Calculated properties

## BaRh₃Si₆ (space group Cmcm, no. 63)
DFT (r2SCAN) results
states at the Fermi level per eV per atom of its element (Ba 5d): 0.37
states at the Fermi level per eV per atom of its element (Rh 4d): 0.29
states at the Fermi level per eV per atom of its element (Si 3p): 0.22

## Hf₆Fe₂N (space group P2₁/c, no. 14)
DFT (r2SCAN) results
states at the Fermi level per eV per atom of its element (Hf 5d): 0.60
states at the Fermi level per eV per atom of its element (Fe 3d): 0.64
states at the Fermi level per eV per atom of its element (N 2p): 0.055

## Ni₉Zn₂Sb (space group P4/mmm, no. 123)
DFT (r2SCAN) results
states at the Fermi level per eV per atom of its element (Ni 3d): 0.59
states at the Fermi level per eV per atom of its element (Zn 3d): 0.021
states at the Fermi level per eV per atom of its element (Sb 5s): 0.067
states at the Fermi level per eV per atom of its element (Sb 5p): 0.23

## MnB₄ (space group Immm, no. 71)
DFT (r2SCAN) results
states at the Fermi level per eV per atom of its element (Mn 3d): 0.18
states at the Fermi level per eV per atom of its element (B 2p): 0.026

## La₄Ag₃In (space group R3̄m, no. 166)
DFT (r2SCAN) results
states at the Fermi level per eV per atom of its element (La 5d): 1.28
states at the Fermi level per eV per atom of its element (La 4f): 0.098
states at the Fermi level per eV per atom of its element (Ag 4d): 0.085
states at the Fermi level per eV per atom of its element (In 5s): 0.037
states at the Fermi level per eV per atom of its element (In 5p): 0.35

## Yb₂OS₂ (space group P2₁/c, no. 14)
DFT (r2SCAN) results
states at the Fermi level per eV per atom of its element (Yb 5d): 0.016
states at the Fermi level per eV per atom of its element (Yb 4f): 0.79
states at the Fermi level per eV per atom of its element (O 2p): 0.039
states at the Fermi level per eV per atom of its element (S 3p): 0.085

## MgZr4Au5 (space group P4/mmm)
DFT (r2SCAN) results
states at the Fermi level per eV per atom of its element (Zr 4d): 1.18
states at the Fermi level per eV per atom of its element (Au 5d): 0.12

## La₂Zn₄Al₃Ge (space group P4̄m2, no. 115)
DFT (r2SCAN) results
states at the Fermi level per eV per atom of its element (La 5d): 0.49
states at the Fermi level per eV per atom of its element (La 4f): 0.093
states at the Fermi level per eV per atom of its element (Zn 3d): 0.011
states at the Fermi level per eV per atom of its element (Al 3p): 0.29
states at the Fermi level per eV per atom of its element (Ge 4s): 0.088
states at the Fermi level per eV per atom of its element (Ge 4p): 0.22

## RhPt₆Zn (space group P4/mmm, no. 123)
DFT (r2SCAN) results
states at the Fermi level per eV per atom of its element (Rh 4d): 1.81
states at the Fermi level per eV per atom of its element (Pt 5d): 1.09
states at the Fermi level per eV per atom of its element (Zn 3d): 0.011

## Y₄BSe₂S (space group I4̄m2, no. 119)
DFT (r2SCAN) results
states at the Fermi level per eV per atom of its element (Y 4d): 0.36
states at the Fermi level per eV per atom of its element (B 2p): 0.25
states at the Fermi level per eV per atom of its element (Se 4p): 0.046
states at the Fermi level per eV per atom of its element (S 3p): 0.036

## Ba₃Ag₃Au (space group C2/m, no. 12)
DFT (r2SCAN) results
states at the Fermi level per eV per atom of its element (Ba 5d): 0.91
states at the Fermi level per eV per atom of its element (Ag 4d): 0.028
states at the Fermi level per eV per atom of its element (Au 5d): 0.048

## Ca2CoO4 (space group Immm)
r²SCAN+U results
states at the Fermi level per eV per atom of its element (Ca 3d): 0.019
states at the Fermi level per eV per atom of its element (Co 3d): 0.42
states at the Fermi level per eV per atom of its element (O 2p): 0.29

## NiZrS₂ (space group Pnma, no. 62)
DFT (r2SCAN) results
states at the Fermi level per eV per atom of its element (Ni 3d): 0.026
states at the Fermi level per eV per atom of its element (Zr 4d): 0.031
states at the Fermi level per eV per atom of its element (S 3p): 0.006

## V₆Cr₅Si (space group Immm, no. 71)
DFT (r2SCAN) results
states at the Fermi level per eV per atom of its element (V 3d): 0.75
states at the Fermi level per eV per atom of its element (Cr 3d): 0.49
states at the Fermi level per eV per atom of its element (Si 3p): 0.25

## CaLaY₂Sb₄ (space group P2/m, no. 10)
r²SCAN+rVV10 results
states at the Fermi level per eV per atom of its element (Ca 3d): 0.24
states at the Fermi level per eV per atom of its element (La 5d): 0.24
states at the Fermi level per eV per atom of its element (La 4f): 0.070
states at the Fermi level per eV per atom of its element (Y 4d): 0.17
states at the Fermi level per eV per atom of its element (Sb 5s): 0.003
states at the Fermi level per eV per atom of its element (Sb 5p): 0.56

## Mg₁₄ZnSb (space group Amm2, no. 38)
DFT (r2SCAN) results
states at the Fermi level per eV per atom of its element (Zn 3d): 0.005
states at the Fermi level per eV per atom of its element (Sb 5s): 0.019
states at the Fermi level per eV per atom of its element (Sb 5p): 0.35

## YRh3Zn2 (space group P6/mmm)
DFT (r2SCAN) results
states at the Fermi level per eV per atom of its element (Y 4d): 0.46
states at the Fermi level per eV per atom of its element (Rh 4d): 0.73
states at the Fermi level per eV per atom of its element (Zn 3d): 0.028

## Nb₂GaC (space group R3̄m, no. 166)
DFT (r2SCAN) results
states at the Fermi level per eV per atom of its element (Nb 4d): 0.65
states at the Fermi level per eV per atom of its element (Ga 4s): 0.085
states at the Fermi level per eV per atom of its element (Ga 4p): 0.21
states at the Fermi level per eV per atom of its element (C 2p): 0.11

## HfNbGaC (space group P3̄m1, no. 164)
DFT (r2SCAN) results
states at the Fermi level per eV per atom of its element (Hf 5d): 0.36
states at the Fermi level per eV per atom of its element (Nb 4d): 0.52
states at the Fermi level per eV per atom of its element (Ga 4s): 0.012
states at the Fermi level per eV per atom of its element (Ga 4p): 0.15
states at the Fermi level per eV per atom of its element (C 2p): 0.038

## In₂Ga₁₇ (space group R3̄m, no. 166)
DFT (r2SCAN) results
states at the Fermi level per eV per atom of its element (In 5s): 0.15
states at the Fermi level per eV per atom of its element (In 5p): 0.23
states at the Fermi level per eV per atom of its element (Ga 4s): 0.092
states at the Fermi level per eV per atom of its element (Ga 4p): 0.28

## Fe₃Ni₁₂Ga (space group P4/mmm, no. 123)
DFT (r2SCAN) results
states at the Fermi level per eV per atom of its element (Fe 3d): 0.20
states at the Fermi level per eV per atom of its element (Ni 3d): 0.54
states at the Fermi level per eV per atom of its element (Ga 4s): 0.053
states at the Fermi level per eV per atom of its element (Ga 4p): 0.18

## LaYAu₂Bi₄ (space group P4mm, no. 99)
r²SCAN+rVV10 results
states at the Fermi level per eV per atom of its element (La 5d): 0.29
states at the Fermi level per eV per atom of its element (La 4f): 0.14
states at the Fermi level per eV per atom of its element (Y 4d): 0.30
states at the Fermi level per eV per atom of its element (Au 5d): 0.060
states at the Fermi level per eV per atom of its element (Bi 6s): 0.028
states at the Fermi level per eV per atom of its element (Bi 6p): 0.41

## YPt4CuAl2 (space group R-3m)
DFT (r2SCAN) results
states at the Fermi level per eV per atom of its element (Y 4d): 0.66
states at the Fermi level per eV per atom of its element (Pt 5d): 0.22
states at the Fermi level per eV per atom of its element (Cu 3d): 0.15
states at the Fermi level per eV per atom of its element (Al 3p): 0.40

## SnAsTe₃ (space group R3m, no. 160)
r²SCAN+rVV10 results
states at the Fermi level per eV per atom of its element (Sn 5s): 0.39
states at the Fermi level per eV per atom of its element (Sn 5p): 0.10
states at the Fermi level per eV per atom of its element (As 4s): 0.060
states at the Fermi level per eV per atom of its element (As 4p): 0.13
states at the Fermi level per eV per atom of its element (Te 5s): 0.008
states at the Fermi level per eV per atom of its element (Te 5p): 0.52

## BaAu4Al8Si (space group I4/mmm)
DFT (r2SCAN) results
states at the Fermi level per eV per atom of its element (Ba 5d): 0.36
states at the Fermi level per eV per atom of its element (Au 5d): 0.043
states at the Fermi level per eV per atom of its element (Al 3p): 0.24
states at the Fermi level per eV per atom of its element (Si 3p): 0.21

## Y₂HfAl₉ (space group P4/mmm, no. 123)
DFT (r2SCAN) results
states at the Fermi level per eV per atom of its element (Y 4d): 0.31
states at the Fermi level per eV per atom of its element (Hf 5d): 0.46
states at the Fermi level per eV per atom of its element (Al 3p): 0.14

## K₄Ag₃Cl₁₀ (space group I4/mmm, no. 139)
r²SCAN+rVV10 results
states at the Fermi level per eV per atom of its element (Ag 4d): 0.48
states at the Fermi level per eV per atom of its element (Cl 3p): 0.26

## Pt₁₂AgIn₃ (space group P4/mmm, no. 123)
DFT (r2SCAN) results
states at the Fermi level per eV per atom of its element (Pt 5d): 1.01
states at the Fermi level per eV per atom of its element (Ag 4d): 0.27
states at the Fermi level per eV per atom of its element (In 5s): 0.20
states at the Fermi level per eV per atom of its element (In 5p): 0.12

## CrFe2Pd8 (space group C2/m)
DFT (r2SCAN) results
states at the Fermi level per eV per atom of its element (Cr 3d): 0.76
states at the Fermi level per eV per atom of its element (Fe 3d): 0.70
states at the Fermi level per eV per atom of its element (Pd 4d): 0.31

## MgZr₂Rh₂ (space group Immm, no. 71)
DFT (r2SCAN) results
states at the Fermi level per eV per atom of its element (Zr 4d): 1.09
states at the Fermi level per eV per atom of its element (Rh 4d): 0.29

## YHfAg₄ (space group P4/mmm, no. 123)
DFT (r2SCAN) results
states at the Fermi level per eV per atom of its element (Y 4d): 0.39
states at the Fermi level per eV per atom of its element (Hf 5d): 0.78
states at the Fermi level per eV per atom of its element (Ag 4d): 0.029

## Nb2NiGe (space group P21/m)
DFT (r2SCAN) results
states at the Fermi level per eV per atom of its element (Nb 4d): 0.97
states at the Fermi level per eV per atom of its element (Ni 3d): 0.95
states at the Fermi level per eV per atom of its element (Ge 4s): 0.009
states at the Fermi level per eV per atom of its element (Ge 4p): 0.14